DFT results

PET-OMat-S (machine-learned potential) gives VNi (P4/mmm, no. 123) a unit cell volume (Z = 1) of 23.71 Å³ and a volume per atom of 11.86 Å³. r²SCAN gives ReMnB (Pnma, no. 62) a unit cell volume of 125.3 Å³ and a number of formula units Z of 4. GGA-PBEsol predicts that BaAl3Si (I4mm, no. 107) (remark: doubtful: two programs disagree under PBEsol) has a unit cell volume (Z = 2) of 218.4 Å³. r²SCAN predicts that ZrNbMn3Zn (P-3m1, no. 164) has a unit cell volume (Z = 2) of 189.7 Å³. DFT-LDA predicts that SnGeSi4 (I-4m2) has a unit cell volume (Z = 2) of 265.6 Å³. DFT-LDA gives GeBiSbTe4 (R3m, no. 160) a unit cell volume (hexagonal axes) of 638.4 Å³, a number of formula units Z of 3 and a volume per atom of 30.40 Å³. r2SCAN+U gives Sr2FeSnO6 (Fm-3m) a unit cell volume (Z = 4) of 497.6 Å³. MACE-MPA-0 (machine-learned potential) gives InSbO4 (P3121, no. 152) a unit cell volume of 341.5 Å³, a number of atoms in the cell of 18 and a volume per atom of 18.97 Å³. r²SCAN predicts that FePd5 (R32, no. 155) has a unit cell volume (hexagonal axes, 18 atoms) of 263.0 Å³. HSE12s+SOC gives Co2InGe2 (P-3m1, no. 164) a unit cell volume (Z = 1) of 73.79 Å³ and a volume per atom of 14.76 Å³. r²SCAN gives BaSr2In (I4/mmm) a unit cell volume (16 atoms) of 759.0 Å³. SevenNet-0 (machine-learned potential) predicts that Ca2TlTaO6 (P4/mmm) has a unit cell volume (10 atoms) of 142.6 Å³ and a volume per atom of 14.26 Å³. r²SCAN predicts that BiTe (Fm-3m, no. 225) has a unit cell volume (Z = 4) of 270.9 Å³. r²SCAN gives TiMn4Al (F-43m) a unit cell volume (24 atoms) of 289.6 Å³. optB86b-vdW predicts that WS (I41md, no. 109) has a unit cell volume (Z = 4) of 116.1 Å³. r²SCAN gives LaNi4Rh (Cmmm, no. 65) a unit cell volume (Z = 2) of 175.9 Å³. r2SCAN-L gives L12 Cu3Au (Pm-3m, no. 221) a unit cell volume of 53.49 Å³, a number of atoms in the cell of 4 and a volume per atom of 13.37 Å³. r2SCAN+rVV10 gives Na15Sn4IO18F2 (P2, no. 3) a unit cell volume of 484.0 Å³ and a number of atoms in the cell of 40. HSE gives HfZrC (P3m1) a unit cell volume (Z = 1) of 50.76 Å³. GGA-PBE predicts that LaPdInO4 (I4mm, no. 107) has a unit cell volume (14 atoms) of 193.9 Å³. r²SCAN predicts that Y3TcO7 (C2221, no. 20) has a unit cell volume of 577.7 Å³, a number of atoms in the cell of 44 and a volume per atom of 13.13 Å³. HISS gives CoCu3Al3 (R3m, no. 160) (remark: doubtful) a unit cell volume (hexagonal axes, 21 atoms) of 278.6 Å³. r²SCAN gives Na4InSbO6 (C2) a unit cell volume (Z = 2) of 290.2 Å³. HSEsol predicts that ZnSb2Te4 (Fd-3m, no. 227) has a unit cell volume (56 atoms) of 1802 Å³. GGA-PBEsol predicts that IrRh2Zn (I-4m2, no. 119) has a unit cell volume (Z = 2) of 108.2 Å³. GGA-PBEsol gives LaY4 (R-3m, no. 166) a unit cell volume (hexagonal axes, Z = 3) of 472.3 Å³. r²SCAN predicts that Nb2VMoC4 (R3m, no. 160) has a unit cell volume (hexagonal axes, 24 atoms) of 251.0 Å³. r²SCAN predicts that TaAl3 (R-3m, no. 166) has a unit cell volume (hexagonal axes) of 400.8 Å³ and a number of formula units Z of 6. r²SCAN predicts that YRhSn (P-62m, no. 189) has a unit cell volume of 188.5 Å³ and a number of atoms in the cell of 9. PET-OMat-S (machine-learned potential) gives Zr4Sc2GaTe2 (Amm2, no. 38) a unit cell volume (18 atoms) of 394.4 Å³. GGA-PBE gives AlSb (F-43m, no. 216) a unit cell volume of 241.1 Å³, a number of atoms in the cell of 8 and a volume per atom of 30.14 Å³. HSE gives Lu3Ru2Zn4 (C2/m, no. 12) a unit cell volume of 334.6 Å³ and a number of atoms in the cell of 18.